Q: What does DFT-r2SCAN give for C14 Os2Zr?
A: The unit-cell volume is 200.8 Å³, the number of formula units Z is 4 and the volume per atom is 16.73 Å³.

Q: What does DFT (LDA) give for SrAg2Se2 (P-3m1)?
A: The unit-cell volume (Z = 1) is 113.9 Å³ and the volume per atom is 22.78 Å³.

Task: estimate the r2SCAN+U+rVV10 result for BiMnO3 (bismuth manganite) (Cc, monoclinic).
Answer: unit-cell volume (Z = 4) 244.6 Å³

Task: estimate the DFT-PBEsol result for Al2NiTi (P4/mmm, tetragonal).
Answer: unit-cell volume 54.81 Å³ and number of formula units Z 1